Crystal & Method & Remark & Separation work [J/m2] \\
\hline
AuZn (111) on a hexagonal boron nitride (0001) substrate & r2SCAN+rVV10 & this method failed a lab check: work of separation & 0.50 \\